{"formula": "K2HgSi4O10", "sg": "P-1", "xc": "r²SCAN", "electrons per atom (filled shells, O 2p)": 5.2, "band centre from the valence band top (filled shells, O 2p) [eV]": -3.19}
{"formula": "La2Ni4IrSn3", "sg": "P-4m2, #115", "xc": "r²SCAN", "electrons per atom (filled shells, La 5d)": 2.2, "band centre from the Fermi level (filled shells, La 5d) [eV]": -2.51, "electrons per atom (filled shells, La 4f)": 0.2, "band centre from the Fermi level (filled shells, La 4f) [eV]": -1.76, "electrons per atom (filled shells, Ni 3d)": 8.9, "band centre from the Fermi level (filled shells, Ni 3d) [eV]": -1.84}